{"formula": "antifluorite Li2S", "sg": "Fm-3m", "xc": "DFT (r2SCAN)", "cell volume [Å³]": 184.3, "number of atoms in the cell": 12}
{"formula": "AuNiCs2O4", "sg": "C2/m", "xc": "r2SCAN+U", "cell volume (32 atoms) [Å³]": 748.2}